r²SCAN predicts that Ni4PdPt (No. 47) (remark: metallic, and in good metals electrons carry most of the heat) has a Pugh's ratio B/G of 2.56, a speed of longitudinal sound waves of 5.14 km/s, a v_t of 2.61 km/s, an average elastic wave velocity v_m of 2.92 km/s, a T_Debye of 377 K and a minimum phonon thermal conductivity of 1.1 W/(m·K).